First-principles data

Ti3IBr7 (P1, no. 1) / HSE06 / calculated least direct gap: 1.48 eV / calculated band gap with spin-orbit coupling: 1.47 eV
C6H8Cl2CuN4 (P-1) / HSE06 / calculated least direct gap: 3.47 eV